ThIrGe [Pnma, no. 62] was studied in r2SCAN meta-GGA, where its magnetic moment equals 0.00 μB/formula unit.
Within r2SCAN meta-GGA, Zr2CrAg [I4/mmm, no. 139] is found to have a total spin moment of 0.00 μB/formula unit.